Computed values

Task: estimate the r²SCAN+rVV10 result for the orthorhombic ZnGeN2(010)/SiO2(101) [P4_12_12] interface.
Answer: shortest distance across 1.72 Å

Q: What does r²SCAN+rVV10 give for the Td-WTe2(001)/scheelite-type HfGeO4(112) interface?
A: The shortest distance across is 2.92 Å and the interface dipole is -0.90 eV.

Task: estimate the r²SCAN+rVV10 result for the hexagonal Pt2B(0001)/cubic Si(100) interface, fit 4.
Answer: shortest distance across 2.32 Å and interface dipole 0.630 eV

Task: estimate the r²SCAN+rVV10 result for P4/mmm TiAl(001) on I-42m Cu2HgSiTe4(001).
Answer: shortest distance across 2.51 Å and interface dipole 0.30 eV

Task: estimate the r²SCAN+rVV10 result for the tetragonal SrO2(001)/cubic C(100) interface, fit 2.
Answer: shortest distance across 1.22 Å and interface dipole 0.813 eV

Task: estimate the r²SCAN+rVV10 result for the hexagonal CrSi2(10-10)/orthorhombic Sb2S3(100) interface.
Answer: shortest distance across 2.25 Å

Q: What does r²SCAN+rVV10 give for the monoclinic Pt5Se4(001)/scheelite-type ZrGeO4(001) interface?
A: The shortest distance across is 2.32 Å and the interface dipole is 0.18 eV.

Task: estimate the r²SCAN+rVV10 result for the hexagonal AuSn(10-10)/tetragonal MnO2(100) interface.
Answer: shortest distance across 2.00 Å and interface dipole -2.73 eV

Task: estimate the r²SCAN+rVV10 result for the D0a TaNi3(010)/cubic HfO2(111) interface.
Answer: shortest distance across 2.03 Å and interface dipole 0.18 eV

Task: estimate the r²SCAN+rVV10 result for the cubic YB6(110)/cubic AlAs(100) interface, fit 2.
Answer: shortest distance across 2.10 Å and interface dipole 1.17 eV

Task: estimate the r²SCAN+rVV10 result for the hexagonal Ti(10-10)/enargite-type Cu3PSe4(010) interface.
Answer: shortest distance across 2.36 Å and interface dipole -0.89 eV

Q: What does r²SCAN+rVV10 give for the cubic YIr2(111)/monoclinic SrAl4O7(100) interface?
A: The shortest distance across is 2.14 Å.

Q: What does r²SCAN+rVV10 give for the cubic Cu3NbS4(110)/cubic Si(110) interface, fit 3?
A: The shortest distance across is 2.20 Å.

Q: What does r²SCAN+rVV10 give for the tetragonal NbP(001)/hexagonal NbAu2(10-11) interface?
A: The shortest distance across is 2.65 Å.

Task: estimate the r²SCAN+rVV10 result for the hexagonal NbN(10-10)/cubic RuS2(100) interface.
Answer: shortest distance across 2.80 Å and interface dipole 0.55 eV

Q: What does r²SCAN+rVV10 give for the cubic MgAu(100)/trigonal GeO2(10-11) interface?
A: The shortest distance across is 1.98 Å.

Q: What does r²SCAN+rVV10 give for the fcc Cu(111)/rhombohedral Ga2O3(0001) interface?
A: The shortest distance across is 2.29 Å and the interface dipole is 0.08 eV.

Q: What does r²SCAN+rVV10 give for I4/mmm TiAl3(101) on Cmce LaOS(110)?
A: The shortest distance across is 1.81 Å and the interface dipole is 2.03 eV.

Task: estimate the r²SCAN+rVV10 result for the fcc Ag(110)/tetragonal GeO2(110) interface, fit 2.
Answer: shortest distance across 2.23 Å and interface dipole -1.51 eV

Task: estimate the r²SCAN+rVV10 result for the fcc Au(111)/rhombohedral GeSb2Te4(0001) interface.
Answer: shortest distance across 2.79 Å and interface dipole 0.871 eV

Task: estimate the r²SCAN+rVV10 result for Fm-3m TiN(100) on P-43m Cu3VS4(110).
Answer: shortest distance across 1.90 Å and interface dipole -0.970 eV

Q: What does r²SCAN+rVV10 give for I4/mmm Pa(110) on P42/mnm MgF2(101)?
A: The shortest distance across is 2.49 Å and the interface dipole is 0.42 eV.

Task: estimate the r²SCAN+rVV10 result for the cubic BP(100)/sillenite Bi12GeO20(100) interface.
Answer: shortest distance across 1.29 Å

Q: What does r²SCAN+rVV10 give for Pm-3n Nb3Pt(100) on Fm-3m LiCl(100)?
A: The shortest distance across is 2.69 Å and the interface dipole is 1.21 eV.